Sr2In2O5 in C2/m, Sn-on-In substitution by r2SCAN with HSE06 band edges => transition level above valence band (+1/0) 3.01 eV, transition level below conduction band (+1/0) 0.02 eV
YBe2B4O8(BO3) in Pna2_1 by HSE06 => theoretical band gap 7.25 eV